Computed values

Within r2SCAN meta-GGA, a small electron polaron in KH<sub>4</sub>F<sub>5</sub> (space group #88) (remark: no self-trapped carrier was found) is found to have an E<sub>trap</sub> of 0.00 eV. Within r2SCAN + SOC, AsSeI (space group #14) is found to have a Seebeck coefficient S of the undoped material at 900 K of -316 μV K⁻¹. TiNbTe<sub>3</sub> (space group #8) was studied in r2SCAN+D4, where its net spin moment equals 0.2 μB/atom. Sr2Fe2Si2C (space group C2/m) was studied in r2SCAN meta-GGA (remark: The state that began with all its spins parallel has lost its moments, and lies 31 meV per spin above this order in r2SCAN, which is far less than parallel spins do in the model. So its spins don't follow the model, and none of these values can be relied on), where its avg. spin mag. moment per Fe (own + induced) equals 1.14 μB.